Computed values

Ca2 O12 Si4 Zr1 in P21/m, at 300 K
functional: r2SCAN
phonon thermal conductivity (κph): 1.9 W/m-K
lattice thermal conductivity without isotope scattering: 1.9 W/m-K
κL at 100 nm grain size: 1.7 W/m-K
lattice contribution to the thermal diffusivity: 0.93 mm²/s
volumetric heat capacity at constant volume: 2.07 MJ/(m³ K)
heat-capacity-weighted mean anharmonic linewidth relative to frequency (%): 4.6

Ir1 Pd1 Si4 Y2 in Amm2
functional: r2SCAN
color coordinate L*: 76
color coordinate a*: -4
CIELAB b* (+ yellow, − blue): 6
metric chroma C*ab: 7

In3GaSe3S in R3m, at 3 GPa
functional: PET-OMat-S+D3(BJ) (machine-learned potential)
lowest optical-branch frequency at the BZ center (negative for an imaginary mode): 18.92 cm⁻¹

Sb8 Te3 in R-3m
functional: rev-vdW-DF2
mass density: 6.42 g/cm3
DOS at EF: 0.07 per eV per atom

Ge3 Pt1 Sr2 in Fmmm
functional: r2SCAN
Fermi-level DOS including spin-orbit effects: 0.34 per eV per atom

Tl6WO12 in R-3
functional: revPBE0
theoretical energy band gap: 2.08 eV

Ca2 Mn1 Rh2 in C2/c
functional: r2SCAN
dNN(Mn–Rh): 2.50 angstrom
dNN(Ca–Rh): 2.98 angstrom

S1 Sc5 Se5 in C2/m
functional: r2SCAN, with independent particles
extinction coefficient κ of the film at a wavelength of 365 nm: 1.19
n_film(365 nm): 2.78

SrAg4Bi3MnCr15O56 in P1
functional: r2SCAN
theoretical energy band gap: 0.87 eV

K3B3O4(OH)4·2H2O in Cmc21
functional: r2SCAN
number of electrons in occupied 3p states per K atom: 6.0
occupied K 3p band centre relative to the VBM: -11.41 eV
number of electrons in occupied 1s states per H atom: 0.4
occupied H 1s band centre relative to the VBM: -6.40 eV
number of electrons in occupied 2p states per B atom: 1.1
occupied B 2p band centre relative to the VBM: -4.87 eV

Ba4 O12 Pt1 Re2 in C2/m
functional: r2SCAN
energy above hull (E_hull): 0.0 meV/atom
cohesive energy per atom: 5.67 eV/atom
mass density: 7.78 g/cm3
formation energy E_f calculated with spin–orbit coupling (SOC): -2.351 eV/atom

Mn1 Ru4 Ti5 in P4/mmm
functional: r2SCAN
ε′(633 nm): 18
imaginary permittivity ε″ at 633 nm: 32